diamond(110) contacted by NbAu2 was studied in r2SCAN with HSE06 band edges (remark: this method failed its lab check), where its electron barrier height equals 4.17 eV and its hole barrier height equals 1.13 eV.